monoclinic BiSeI (bismuth selenide iodide) (P2_1/m); rVV10; unit-cell volume (Z = 2): 217.4 Å³; volume per atom: 36.24 Å³
orthorhombic PtRh5 (Cmmm); BEEF-vdW; unit-cell volume (12 atoms): 174.5 Å³
Al2PSb (R3m); HSE06; unit cell volume (hexagonal axes, 24 atoms): 592.4 Å³; volume per atom: 24.68 Å³
MgCdZn6O8 (Cm); r2SCAN; unit cell volume: 393.7 Å³; number of formula units Z: 2
monoclinic Sn3Se4TeS (Cm); r2SCAN+rVV10+SOC; unit cell volume (Z = 2): 485.6 Å³
tetragonal AgYLaNa (P4mm); optPBE-vdW; cell volume (Z = 1): 119.7 Å³
orthorhombic Bi2GaIn8 (Immm); r2SCAN; unit-cell volume (22 atoms): 608.5 Å³
tetragonal ZrS2 (zirconium disulphide) (I4_1/amd); GFN1-xTB (tight binding) (remark: doubtful: it relaxed to a cell whose proportions differ from the given one's by over 8%); unit-cell volume: 287.5 Å³; number of atoms in the cell: 12; volume per atom: 23.96 Å³